Calculated properties

| Crystal | Symmetry | Case | Theory | Result |
|---|---|---|---|---|
| LaAu2B2 | I4/mmm, tetragonal | fixed LaCo2B2 cell | r²SCAN+rVV10 | ρλ along the c-axis 9.132 10⁻¹⁶ Ω m² |
| TiNbC2 | P4/mmm, tetragonal | 1/1 superlattice | DFT (r2SCAN) | ρλ along the c-axis 9.625 10⁻¹⁶ Ω m² |
| 4H-silver | - | P63/mmc before relaxation | DFT (r2SCAN) | ρλ along the c-axis 8.772 10⁻¹⁶ Ω m² |
| silver subfluoride (Ag2F) | - | - | DFT (r2SCAN) | ρλ along the c-axis 100.5 10⁻¹⁶ Ω m² |
| VTaSi2 | P-6m2, hexagonal | - | DFT (PBEsol) | ρλ along the c-axis 10.05 10⁻¹⁶ Ω m² |
| TiPdSi | P4/nmm, tetragonal | - | DFT (PBEsol) | ρλ along the c-axis 22.00 10⁻¹⁶ Ω m² |
| TaNbMoC2 | R3m, rhombohedral | fixed ZrNbMoC2 cell | DFT (r2SCAN) | ρλ along the c-axis 7.594 10⁻¹⁶ Ω m² |
| ZrMoC | I4_1md, tetragonal | fixed TiMoC cell | DFT (r2SCAN) | ρλ along the c-axis 28.33 10⁻¹⁶ Ω m² |
| hexagonal close-packed zirconium | - | - | DFT (PBEsol) | ρλ along the c-axis 9.496 10⁻¹⁶ Ω m² |
| ThCr2Si2-type YIr2Si2 | - | - | DFT (PBEsol) | ρλ along the c-axis 11.30 10⁻¹⁶ Ω m² |
| Zr2Ga | I4/mcm, tetragonal | - | DFT (r2SCAN) | ρλ along the c-axis 9.084 10⁻¹⁶ Ω m² |
| TiWAl2 | P4/mmm, tetragonal | - | DFT (PBEsol) | ρλ along the c-axis 9.834 10⁻¹⁶ Ω m² |
| hcp Mg | P63/mmc | +0.5% biaxial strain in the (0001) plane | DFT (r2SCAN) | ρλ along the c-axis 9.870 10⁻¹⁶ Ω m²; strain energy 0.515 meV per atom; mean in-plane stress (negative in compression) 0.489 GPa |
| Pt2Ga3 | P-3m1, trigonal | (0001) plane strained biaxially by +1.5%, remaining dimensions unchanged | DFT (r2SCAN) | ρλ along the c-axis 23.32 10⁻¹⁶ Ω m²; strain energy 6.625 meV per atom; mean in-plane stress (negative in compression) 4.172 GPa |
| AuCu3-type YIn3 | - | -1.5% equibiaxial strain in (001) | DFT (r2SCAN) | ρλ along the c-axis 12.34 10⁻¹⁶ Ω m²; strain energy 4.919 meV per atom; mean in-plane stress (negative in compression) -2.086 GPa |
| AlB2-type hafnium diboride | - | P = 5 GPa | DFT (r2SCAN) | ρλ along the c-axis 23.02 10⁻¹⁶ Ω m² |
| hcp hafnium | - | - | DFT (PBEsol) | ρλ along the c-axis 11.43 10⁻¹⁶ Ω m² |
| LaRh2Si2 | I4/mmm, tetragonal | - | DFT (PBEsol) | ρλ along the c-axis 10.94 10⁻¹⁶ Ω m² |
| TiNb3 | P4/mmm | - | DFT (r2SCAN) | ρλ along the c-axis 5.941 10⁻¹⁶ Ω m² |
| LaCo2B2 | I4/mmm, tetragonal | - | DFT (r2SCAN) | ρλ along the c-axis 12.31 10⁻¹⁶ Ω m² |
| IrAgCu2 | I-4m2, tetragonal | - | DFT (PBEsol) | ρλ along the c-axis 23.90 10⁻¹⁶ Ω m² |
| rock-salt ScAs | Fm-3m | +1.2% biaxial strain in the (001) plane | DFT (PBE) | ρλ along the c-axis 38.86 10⁻¹⁶ Ω m² |
| ZrTi2N3 | P-3m1, trigonal | - | DFT (PBEsol) | ρλ along the c-axis 6.996 10⁻¹⁶ Ω m² |
| epsilon-tantalum nitride | P-62m, hexagonal | P = 6 GPa | DFT (r2SCAN) | ρλ along the c-axis 38.92 10⁻¹⁶ Ω m² |